Simulation summary

| formula | method | remark | 600 K thermal conductivity by the Allen-Feldman (AF) method [W/(m K)] |
|---|---|---|---|
| amorphous Si$_{0.71}$Zr$_{0.23}$P$_{0.06}$O$_{2.03}$ | r²SCAN+rVV10 | a learned potential made the glass; the cells have voids; this method failed its lab check; its conductivities tend to be low | 0.866 |
| amorphous B$_{0.25}$C$_{0.65}$N$_{0.1}$ (density 2.802 g/cm³) | r²SCAN+rVV10 | a learned potential made the glass; this method failed its lab check; its conductivities tend to be low | 2.99 |